DFT results

Task: estimate the DFT-r2SCAN result for TlScCdF$_{6}$ (P312).
Answer: unit cell volume (Z = 1) 165.5 Å³

Task: estimate the DFT (LDA) result for Al$_{2}$AsSb (I$\bar{4}$2d).
Answer: unit cell volume 402.9 Å³ and number of formula units Z 4

Task: estimate the DFT-PBE result for InGa$_{2}$As$_{3}$ (I$\bar{4}$m2).
Answer: unit cell volume 307.4 Å³ and number of formula units Z 2

Q: What does DFT-r2SCAN give for MgGeN$_{2}$ (R$\bar{3}$m)?
A: The unit cell volume (hexagonal axes, Z = 3) is 112.8 Å³.

Q: What does DFT-PBEsol give for HfScLiCuSn4 (Pmm2)?
A: The unit cell volume is 158.3 Å³ and the number of atoms in the cell is 8.

Task: estimate the DFT-r2SCAN result for Ir$_{2}$AgGa$_{2}$ (P4/mbm).
Answer: unit cell volume (10 atoms) 152.5 Å³ and volume per atom 15.25 Å³

Q: What does rVV10 give for AlBN$_{2}$ (P$\bar{3}$m1)?
A: The unit cell volume (Z = 2) is 89.37 Å³.

Task: estimate the PBEsol+D3 result for BeTe (P4/nmm).
Answer: unit cell volume (4 atoms) 89.12 Å³ and volume per atom 22.28 Å³

Task: estimate the MACE-MPA-0 (machine-learned potential) result for Ru$_{3}$IrO$_{8}$ (P2/m).
Answer: unit cell volume 131.8 Å³, number of atoms in the cell 12 and volume per atom 10.98 Å³

Q: What does DFT-PBE give for TaMoN$_{2}$ (Pmm2)?
A: The unit cell volume (4 atoms) is 42.22 Å³ and the volume per atom is 10.55 Å³.

Q: What does rVV10 give for MgC$_{2}$ (P4$_{2}$/mnm)?
A: The unit cell volume is 77.67 Å³ and the number of atoms in the cell is 6.

Q: What does r2SCAN+rVV10 give for C5H5AuClNO (P-1)?
A: The unit cell volume (Z = 4) is 687.7 Å³.

Q: What does SevenNet-l3i5 (machine-learned potential) give for CoNi$_{2}$Si$_{6}$ (P$\bar{3}$m1)?
A: The unit cell volume (Z = 1) is 118.0 Å³.

Q: What does vdW-DF2 give for dolerophanite (Cu$_{2}$O(SO$_{4}$))?
A: The unit cell volume is 416.3 Å³ and the number of atoms in the cell is 32.

Task: estimate the OFR2 result for HfTi$_{3}$Ga$_{4}$Sb$_{4}$ (I4mm).
Answer: unit cell volume 464.0 Å³ and number of atoms in the cell 24

Q: What does DFT-PBEsol give for Ag$_{2}$CdThTe$_{4}$ (P2/m)?
A: The unit cell volume is 222.7 Å³ and the number of atoms in the cell is 8.

Task: estimate the DFT-r2SCAN result for TmFe4Si2 (No. 58).
Answer: unit cell volume 194.9 Å³ and number of formula units Z 2

Task: estimate the r2SCAN+rVV10 result for Pd$_{2}$Te$_{2}$IBr$_{3}$ (Pm).
Answer: unit cell volume 219.9 Å³ and number of atoms in the cell 8

Q: What does PET-MAD-S 1.6 (machine-learned potential) give for Au3In (Pmmn)?
A: The unit cell volume is 149.3 Å³, the number of atoms in the cell is 8 and the volume per atom is 18.66 Å³.

Q: What does DFT-PBE give for TaCoB2 (Pnma)?
A: The unit cell volume is 153.0 Å³ and the number of formula units Z is 4.

Task: estimate the DFT-r2SCAN result for Rb2MgZnSTe2 (Cm).
Answer: unit cell volume (14 atoms) 459.7 Å³

Task: estimate the r2SCAN+rVV10 result for L10 VPt.
Answer: unit cell volume (2 atoms) 28.02 Å³

Q: What does DFT-HSE06 give for Sr$_{2}$PtAl (R3m)?
A: The unit cell volume (hexagonal axes, Z = 3) is 411.7 Å³ and the volume per atom is 34.31 Å³.

Q: What does DFT-r2SCAN give for CmPN2 (C2/c)?
A: The unit cell volume is 254.6 Å³ and the number of atoms in the cell is 16.